First-principles data

With PBEsol+DMFT at 600 K, paramagnetic, we obtain for Na2RuTaO6 (P21/c) (double counting: following, kelvin: 600) a paramagnetic DMFT band gap of 0.8 eV, a max. long-lived local moment m$_z$ (DMFT, PM phase) of 2.3 μB and a maximum instantaneous local moment along a single axis (DMFT) of 2.61 μB.